Computed values

1. tetragonal indium monoselenide (InSe) in No. 139: r2SCAN with spin–orbit coupling (remark: The undoped crystal's own electrons and holes change the coefficient by 10 μV/K or more up to 10²⁰ per cm³ at 300 K, up to 10²⁰ at 600 K and up to 10²⁰ at 900 K, and the second set's often at heavier doping and lower temperature too. Those values, of which some even have their sign reversed, hang on the overlap, and on giving electrons and holes the same relaxation time. r2SCAN can close a real gap. HSE06 gives these bands a gap of 0.13 eV) undoped conductivity σ divided by scattering time τ at 300 K 8.7 ×10¹⁸ per Ω m s, undoped conductivity σ divided by scattering time τ at 600 K 14 ×10¹⁸ per Ω m s, undoped conductivity σ divided by scattering time τ at 900 K 22 ×10¹⁸ per Ω m s
2. trigonal Sc2Ir3Zn in No. 164: r2SCAN meta-GGA (remark: metallic, and in good metals electrons carry most of the heat) electronic thermal conductivity at 300 K from the Wiedemann–Franz law (PBEsol) 160 W m⁻¹ K⁻¹, bulk modulus divided by modulus of rigidity 2.41, longitudinal speed of sound 4.75 km/s, shear sound velocity 2.45 km/s, mean sound velocity vm 2.75 km/s, T_Debye 328 K, minimum lattice thermal conductivity κ_min 0.86 W m⁻¹ K⁻¹
3. chalcopyrite zinc tin phosphide, tin antisite on the zinc site (SnZn): r2SCAN with HSE06 band edges no. of unpaired electrons for defect charge +2 0.00, no. of unpaired electrons for defect charge +1 1, no. of unpaired electrons for defect charge 0 0.00
4. tetragonal hafnium monosulfide (HfS) in No. 109: r2SCAN meta-GGA atomic volume 17.1 A^3/atom
5. rutile magnesium fluoride, (001)-plane biaxial strain: -2%: r2SCAN+D3(BJ) E_strained − E_unstrained 6.577 meV atom⁻¹, average in-plane normal stress (+ tensile, − compressive) -4.498 GPa
6. MgSiS3 in P21/m, at 600 K: r2SCAN+rVV10 size of cubic forces relative to harmonic forces in per cent for classical thermal motion 24, 100 × τ_4ph⁻¹/τ_total⁻¹ for heat-carrying modes 17, percentage contribution of tunneling to thermal conductivity 11
7. rhombohedral GeSb2Te4(0001)/β-Mg2Si(111) stack: r2SCAN+rVV10 work of separation per unit area 0.66 J/m^2, minimum atom–atom distance between film and substrate 2.88 Å
8. amorphous W61Pd32Ir7: r2SCAN meta-GGA (remark: a learned potential made the glass) density (d) 16.641 g/cc, mean coordination 12.331, mean bond length 2.821 Å, per-atom formation energy 0.271 eV atom⁻¹